DFT results

crystal	space group	method	remark	result
Y3Co7Pt2 intermetallic	R-3m	r2SCAN+rVV10	another spin order may be lower	total spin moment per formula unit 9.90 μB
manganese iron oxide Mn2FeO6	P3	r2SCAN+U	-	total spin moment 0.00 μB per formula unit
Ra4PtSe3	Pm-3m	r2SCAN+rVV10	-	magnetic moment 0.00 μB per formula unit
Fe6PdCuAl8 intermetallic	P4/mmm	r²SCAN	the magnetic order is undecided	total magnetic moment per formula unit 4.81 μB
lanthanum iron cobalt germanide La2FeCoGe4	Pm	PBEsol	another spin order may be lower	total magnetic moment 1.09 μB/formula unit
samarium hafnium nitride Sm2HfN3	Fddd	r²SCAN	4f moments left out	magnetic moment per formula unit 0.00 μB
calcium dichloride	I4_1/amd	HSE06	-	total spin moment 0.00 μB per formula unit